Q: What does rev-vdW-DF2 give for NaYIn2Cl6 in R3?
A: The calculated band gap is 3.5 eV.

Task: estimate the r²SCAN+rVV10 result for Cr2AlC(0001) [P6_3/mmc] on a Zr2InN(0001) [P6_3/mmc] substrate.
Answer: work of separation 4.91 J/m², shortest distance across 2.65 Å and contact potential 0.12 eV